DFT results

- nickel beryllium silicide Ni2BeSi2 in P3m1: r²SCAN calculated VBM–CBM gap 0.00 eV
- nickelpicromerite (K2Ni(SO4)2·6H2O): r2SCAN+U valence-band effective DOS at room temperature 2.9e+20 per cm³, valence-band separation Ev1 − Ev2 within the VBM spin channel 0.00 eV, energy distance to the opposite-spin VBM 0.28 eV
- Sc-Ag compound ScAg2 in I4/mmm: r²SCAN V/N 18.6 A^3/atom
- Ir3AgCu2 in P3m1, on the lattice of Co3AgCu2: r²SCAN calculated VBM–CBM gap 0.00 eV